Calculated properties

Crystal & Symmetry & Method & Result \\
\hline
MgHgSeTe & R3m & SevenNet-0 (machine-learned potential) & volume of the unit cell (hexagonal axes) 381.5 Å³; number of formula units Z 3 \\
In15GaTe8S16 & Cm & HSEsol & volume of the unit cell (80 atoms) 2457 Å³ \\
beta-Bi$_{2}$Ti$_{4}$O$_{11}$ & - & r2SCAN+rVV10 & volume of the unit cell (34 atoms) 410.4 Å³ \\
Ag$_{2}$Cu$_{5}$ intermetallic & R$\bar{3}$m & SevenNet-l3i5 (machine-learned potential) & volume of the unit cell (hexagonal axes) 288.6 Å³; number of atoms in the cell 21; volume per atom 13.74 Å³ \\
Pt$_{7}$Cu intermetallic & Fm$\bar{3}$m & HISS & volume of the unit cell (32 atoms) 467.9 Å³ \\
Li7NpO6 & R3 & DFT (r2SCAN) & volume of the unit cell (hexagonal axes, 42 atoms) 422.9 Å³ \\
ZrNi$_{4}$Hg intermetallic & F$\bar{4}$3m & DFT (r2SCAN) & volume of the unit cell 320.2 Å³; number of formula units Z 4 \\
La$_{10}$CuAu intermetallic & I4/mmm & AM05 & volume of the unit cell (24 atoms) 745.9 Å³ \\
C$_{2}$O$_{4}$N$_{4}$S$_{3}$ & C2/c & HSE06+D3 & volume of the unit cell 795.6 Å³; number of atoms in the cell 52 \\
Mg2Sc2N2SO & I4/mmm & OFR2 & volume of the unit cell 195.4 Å³; number of formula units Z 2 \\
NiCu$_{2}$Al$_{4}$ intermetallic & R$\bar{3}$m & DFT (r2SCAN) & volume of the unit cell (hexagonal axes, Z = 3) 288.3 Å³ \\
Cd$_{2}$Zn$_{2}$Se$_{3}$Te & R3m & Stillinger-Weber (force field) & volume of the unit cell (hexagonal axes, 24 atoms) 637.7 Å³; volume per atom 26.57 Å³ \\